DFT results

RhYC₂ (Amm2) was studied in PBEsol+DMFT, where its long-time d-shell moment in the paramagnet (maximum over sites) equals 0.000 μB, its largest equal-time local magnetic moment of any d shell equals 1.249 μB and its quasiparticle mass enhancement equals 1.046.
Within PBEsol+DMFT, CuC₂N₂Se₂ (P1̄) (at the lattice parameters of CuC₂N₂S₂) is found to have a long-time d-shell moment in the paramagnet (maximum over sites) of 0.056 μB, a largest equal-time local magnetic moment of any d shell of 0.408 μB and a quasiparticle mass enhancement of 1.015.
Within PBEsol+DMFT, Cr₃V₃Sb₂ (R32) (at 10 GPa) is found to have a long-time d-shell moment in the paramagnet (maximum over sites) of 0.283 μB, a largest equal-time local magnetic moment of any d shell of 2.005 μB and a quasiparticle mass enhancement of 1.317.
Within PBEsol+DMFT, Ni₃Pt₂Mo₃Mn₂ (P4/mmm) (-2% equibiaxial strain in (110)) is found to have a long-time d-shell moment in the paramagnet (maximum over sites) of 3.503 μB and a largest equal-time local magnetic moment of any d shell of 3.671 μB.
Within PBEsol+DMFT, AlRuZr₄C₂ (P6̄m2) is found to have a long-time d-shell moment in the paramagnet (maximum over sites) of 0.170 μB, a largest equal-time local magnetic moment of any d shell of 1.498 μB and a quasiparticle mass enhancement of 1.081.
Within PBEsol+DMFT, Li2CrI4 (C2/m) is found to have a long-time d-shell moment in the paramagnet (maximum over sites) of 4.074 μB and a largest equal-time local magnetic moment of any d shell of 4.135 μB.
Within PBEsol+DMFT, BiSn₄Ag₂Ni₆Sb (P1) is found to have a long-time d-shell moment in the paramagnet (maximum over sites) of 0.052 μB, a largest equal-time local magnetic moment of any d shell of 0.961 μB and a quasiparticle mass enhancement of 1.212.
Within PBEsol+DMFT, ScTiFe3Re (R3m) (remark: not the ground state) is found to have a long-time d-shell moment in the paramagnet (maximum over sites) of 0.902 μB, a largest equal-time local magnetic moment of any d shell of 2.010 μB and a quasiparticle mass enhancement of 2.013.
Within PBEsol+DMFT, a neutral missing oxygen atom (V(O)) (site 1 of 2) in Sn₂ZnFeO₆ (R3) (calculated in a cell of 40 atoms) is found to have a long-time d-shell moment in the paramagnet (maximum over sites) of 3.866 μB and a largest equal-time local magnetic moment of any d shell of 3.884 μB.
Within PBEsol+DMFT, platinum on the iridium site (Pt(Ir)) (site 2 of 3) in CoIr₂Mo (Amm2) (substituted fraction x = 1/16) is found to have a long-time d-shell moment in the paramagnet (maximum over sites) of 0.411 μB and a largest equal-time local magnetic moment of any d shell of 1.768 μB.
Within PBEsol+DMFT, Ni₂Ba₃O₆ (I4/mmm) (-0.8% equibiaxial strain in (100)) is found to have a long-time d-shell moment in the paramagnet (maximum over sites) of 0.924 μB, a largest equal-time local magnetic moment of any d shell of 1.475 μB and a quasiparticle mass enhancement of 2.758.
Within PBEsol+DMFT, Co3AgAu2Sb6 (R-3) is found to have a long-time d-shell moment in the paramagnet (maximum over sites) of 0.235 μB, a largest equal-time local magnetic moment of any d shell of 1.359 μB and a quasiparticle mass enhancement of 1.282.
MnCo3Al2Ga2 (P4/mmm) (P4/mmm order with 25% unlike pairs) was studied in PBEsol+DMFT, where its long-time d-shell moment in the paramagnet (maximum over sites) equals 2.300 μB and its largest equal-time local magnetic moment of any d shell equals 2.819 μB.
BiZnTi (I4/mmm) was studied in PBEsol+DMFT, where its long-time d-shell moment in the paramagnet (maximum over sites) equals 0.350 μB, its largest equal-time local magnetic moment of any d shell equals 1.703 μB and its quasiparticle mass enhancement equals 1.323.
Within PBEsol+DMFT, Sn₂Ni₂ScLa (P3̄m1) is found to have a long-time d-shell moment in the paramagnet (maximum over sites) of 0.059 μB, a largest equal-time local magnetic moment of any d shell of 0.988 μB and a quasiparticle mass enhancement of 1.186.
In₂Rh (P4/mmm) was studied in PBEsol+DMFT, where its long-time d-shell moment in the paramagnet (maximum over sites) equals 0.054 μB, its largest equal-time local magnetic moment of any d shell equals 1.141 μB and its quasiparticle mass enhancement equals 1.062.
Ir₄MnV₃ (Cmmm) was studied in PBEsol+DMFT, where its long-time d-shell moment in the paramagnet (maximum over sites) equals 1.899 μB, its largest equal-time local magnetic moment of any d shell equals 2.705 μB and its quasiparticle mass enhancement equals 2.171.
Within PBEsol+DMFT, germanium on the aluminum site (Ge(Al)) in Al₂FeRu (Fm3̄m) (substituted fraction x = 1/16) (remark: doubtful: the result may owe much to the strain of another method's geometry) is found to have a long-time d-shell moment in the paramagnet (maximum over sites) of 1.586 μB and a largest equal-time local magnetic moment of any d shell of 2.135 μB.
Within PBEsol+DMFT, CuRh₅Mn₂ (I4/mmm) (at 16 GPa) (remark: not the ground state) is found to have a long-time d-shell moment in the paramagnet (maximum over sites) of 2.977 μB and a largest equal-time local magnetic moment of any d shell of 3.307 μB.
Within PBEsol+DMFT, Cr₄V₂C₃N₃ (P3m1) is found to have a long-time d-shell moment in the paramagnet (maximum over sites) of 0.217 μB, a largest equal-time local magnetic moment of any d shell of 1.875 μB and a quasiparticle mass enhancement of 1.239.
Within PBEsol+DMFT, Ga₂ReMnNd₂ (P4̄m2) is found to have a long-time d-shell moment in the paramagnet (maximum over sites) of 3.129 μB and a largest equal-time local magnetic moment of any d shell of 3.375 μB.
Within PBEsol+DMFT, CuV₇ (I4/mmm) is found to have a long-time d-shell moment in the paramagnet (maximum over sites) of 0.311 μB, a largest equal-time local magnetic moment of any d shell of 1.945 μB and a quasiparticle mass enhancement of 1.340.
Co2Ag2CuNi (C2/m) was studied in PBEsol+DMFT, where its long-time d-shell moment in the paramagnet (maximum over sites) equals 1.353 μB, its largest equal-time local magnetic moment of any d shell equals 1.761 μB and its quasiparticle mass enhancement equals 3.622.
WTi2IrO8 (Cmm2) was studied in PBEsol+DMFT, where its long-time d-shell moment in the paramagnet (maximum over sites) equals 0.058 μB, its largest equal-time local magnetic moment of any d shell equals 1.182 μB and its quasiparticle mass enhancement equals 1.021.